When LaAlP<sub>2</sub>O<sub>8</sub> (space group P-3) is calculated with r2SCAN, the shear modulus is 66.8 GPa, the E is 155 GPa, the negative ratio of transverse to axial strain is 0.16, the crystal density is 4.25 g/cm3, the modulus of hydrostatic compression is 70.9 GPa and the universal anisotropic index is 0.60.

When V<sub>5</sub>Te<sub>4</sub> (space group C2/m) is calculated with r2SCAN, the shear modulus is 32 GPa and the E is 80 GPa.

When LiAgSiF₆ (space group P3̄1c, no. 163) is calculated with r²SCAN+rVV10, the shear modulus is 17 GPa and the E is 46 GPa.

When TaLaN<sub>3</sub> (space group Cm) is calculated with r2SCAN, the shear modulus is 73.2 GPa, the E is 186 GPa, the negative ratio of transverse to axial strain is 0.27, the crystal density is 8.82 g/cm3, the modulus of hydrostatic compression is 106 GPa and the universal anisotropic index is 2.7.

We ran r2SCAN on Cu<sub>2</sub>RuHf<sub>3</sub> (space group P4/mmm) and found that its shear modulus is 64.0 GPa, its E is 169 GPa, its negative ratio of transverse to axial strain is 0.32, its crystal density is 12.6 g/cm3, its modulus of hydrostatic compression is 158 GPa and its universal anisotropic index is 0.03.

When V<sub>5</sub>Ge<sub>3</sub>B (space group P6<sub>3</sub>/mcm) is calculated with r2SCAN, the shear modulus is 127 GPa and the E is 289 GPa.

When In<sub>5</sub>AuCa (space group P4/mmm) is calculated with r2SCAN, the shear modulus is 15.0 GPa, the E is 41.0 GPa, the negative ratio of transverse to axial strain is 0.37, the crystal density is 7.73 g/cm3, the modulus of hydrostatic compression is 52.7 GPa and the universal anisotropic index is 1.2.

We ran r²SCAN+rVV10 on Bi<sub>2</sub>SnCa<sub>2</sub> (space group P6<sub>3</sub>/mmc) and found that its shear modulus is 12.0 GPa, its E is 32.7 GPa, its negative ratio of transverse to axial strain is 0.36, its crystal density is 6.40 g/cm3, its modulus of hydrostatic compression is 34.7 GPa and its universal anisotropic index is 0.70.

When Ru<sub>6</sub>MnSi<sub>5</sub> (space group P-3m1) is calculated with r2SCAN, the shear modulus is 117 GPa and the E is 307 GPa.

We ran r2SCAN on Zr2NbIn (space group P4/mmm) and found that its shear modulus is 44.0 GPa, its E is 117 GPa, its negative ratio of transverse to axial strain is 0.32, its crystal density is 7.59 g/cm3, its modulus of hydrostatic compression is 109 GPa and its universal anisotropic index is 0.67.

When BeIr<sub>2</sub>Ru<sub>2</sub>Si<sub>2</sub> (space group Pnma) is calculated with PBEsol, the shear modulus is 135 GPa and the E is 349 GPa.

We ran r2SCAN on Al<sub>3</sub>GaIn<sub>4</sub>Ba<sub>2</sub> (space group P-4m2) and found that its shear modulus is 24.4 GPa, its E is 62.3 GPa, its negative ratio of transverse to axial strain is 0.28, its crystal density is 5.51 g/cm3 and its modulus of hydrostatic compression is 46.3 GPa.